Calculated properties

Mn$_{7}$CdO$_{12}$ [Im$\bar{3}$, #204] by Meep, on r2SCAN -> wire-grid extinction ratio at 193 nm 18.2 dB, wire-grid transmittance at 193 nm 28 %
SnPt$_{3}$Sr$_{3}$ [Cmcm, #63] by r²SCAN -> calculated band gap 0.00 eV
RhNb$_{2}$Ti$_{3}$ [Cmmm, #65] by r²SCAN -> colour CIELAB (L*) 82, colour CIELAB (a*) -1, colour CIELAB (b*) 4, colour CIELAB (C*) 4
InPt$_{2}$SrGe [P4/nmm, #129] by r²SCAN -> interband ε2 (3 eV) 7.4, interband ε2 (5 eV) 5.7
Au$_{3}$SrGe [P4/nmm, #129] by r²SCAN -> electron phonon coupling lambda 1.33, three lowest branches share of lambda 47 %, superconducting temperature 4.1 K, superconducting temperature anisotropic 4.2 K, superconducting temperature by McMillan's formula 4.2 K, superconducting temperature by Allen and Dynes formula 4.6 K
Lu$_{2}$Si$_{2}$O$_{7}$ [P4$_{3}$2$_{1}$2, #96] by r²SCAN -> density 6.70 g/cm³, energy above competing phases 9 meV/atom, cohesive energy 6.92 eV/atom; vs measured: Lu2Si2O7 (thortveitite type, monoclinic, C2/m): density = 6.23 g/cm³
Sr6SbP2I3 [C2/m] by r2SCAN+rVV10 -> field gradient Vzz (Sb) 5.03 ×10²¹ V/m², field gradient's asymmetry (Sb) 0.02, quadrupole coupling size (Sb) 66.0 MHz, highest NQR line (Sb) 19.8 MHz, field gradient Vzz (P) 1.56 ×10²¹ V/m², field gradient's asymmetry (P) 0.02
NiLi$_{3}$OF$_{3}$ [P4/mmm, #123] by r2SCAN+U -> energy above hull 55 meV/atom, density 3.76 g/cm³
Co$_{20}$Ta$_{3}$B$_{6}$ [Fm$\bar{3}$m, #225] by r²SCAN -> bulk modulus 264 GPa
Nb$_{4}$BSi [P4/mcc, #124] by MACE-MPA-0 (machine-learned potential) -> elastic constant C44 133.9 GPa, Poisson's ratio (Hill average) 0.291, longitudinal speed of sound in a polycrystal 6.850 km/s, transverse speed of sound in a polycrystal 3.720 km/s, elastic Debye temperature 498.3 K
ScHgBr$_{3}$ [R$\bar{3}$, #148] by r2SCAN+rVV10 -> electron mass (in the ab plane) 2.5 m_e, electron mass (along c) 12 m_e
Tl6WO12 [R-3] by r2SCAN+rVV10 -> net moment 0.00 μB/atom
GaHg$_{2}$CuTe$_{4}$ [I$\bar{4}$, #82] by r2SCAN+rVV10 -> energy above hull 0.0 meV/atom, cohesive energy 2.57 eV/atom, density 7.11 g/cm³, formation energy with spin-orbit coupling -0.245 eV/atom
AuAg$_{2}$NaCl$_{8}$ [P2/m, #10] by r2SCAN+rVV10 shifted to the HSE06 gap -> refractive index at 589 nm (along b) 1.70, refractive index at 589 nm (nearly perpendicular to the ab plane) 2.09, refractive index at 589 nm (at 8° from a) 2.38
Sc$_{2}$BiSbO$_{8}$ [Cmmm, #65] by r²SCAN -> energy above hull 21 meV/atom, cohesive energy 5.31 eV/atom, density 6.15 g/cm³, formation energy with spin-orbit coupling -2.304 eV/atom
CrMgLu$_{2}$O$_{6}$ [P$\bar{1}$, #2] by r2SCAN+U shifted to the HSE06 gap -> calculated onset above band gap 0.10 eV, onset of direct absorption at 10 per μm 3.47 eV, direct absorption at 589 nm 0.00 per μm, efficiency of an ideal solar cell 0.5 μm thick by direct absorption 8.1 %